Simulation summary

r²SCAN gives monoclinic CaCeCuS4 (P21/m, No. 11) an energy above hull of 67 meV/atom, a cohesive energy of 4.72 eV/atom, a states at Fermi level of 0.38 per eV per atom, an unenhanced Sommerfeld coefficient of 6.30 mJ/(mol K²) and a density of 4.30 g/cm³.

r2SCAN, harmonic gives erlichmanite (osmium(IV) sulfide) (OsS2) a ratio of the lowest phonon gap's upper edge to its lower (1 if there is no gap) by r2SCAN of 1.37, a zero-point energy by r2SCAN of 55.9 meV per atom and a vibrational entropy at 298 K by r2SCAN of 60.9 J/(mol K). Experiment gives OsS2 (Pa-3) a standard entropy of 13 cal/(mol K) (298 K).

r²SCAN gives trigonal Rh2Ti4S9 (P-3c1, No. 165) an energy above hull of 81 meV/atom, a cohesive energy of 4.98 eV/atom, a states at Fermi level of 0.45 per eV per atom, an unenhanced Sommerfeld coefficient of 15.9 mJ/(mol K²) and a density of 4.39 g/cm³.

r²SCAN gives trigonal Rh3Zn2Sb (P-3m1, No. 164) an energy above hull of 32 meV/atom, a cohesive energy of 4.11 eV/atom, a states at Fermi level of 0.45 per eV per atom, an unenhanced Sommerfeld coefficient of 6.42 mJ/(mol K²), a density of 10.71 g/cm³ and a formation energy with spin-orbit coupling of -0.473 eV/atom.